At the DFT (r2SCAN) level, Sc4Sn2CN (P-3m1) shows a ħω_ph at 50% of cumulative ρ(77 K) of 11 meV.
According to DFT (r2SCAN), Zr3C2O (C2/m) has a ħω_ph at 50% of cumulative ρ(77 K) of 22 meV.
According to DFT (r2SCAN), LaMgPd (P-62m) has a ħω_ph at 50% of cumulative ρ(77 K) of 9.2 meV.
At the DFT (r2SCAN) level, rock-salt scandium arsenide (Fm-3m) shows a ħω_ph at 50% of cumulative ρ(77 K) of 27 meV.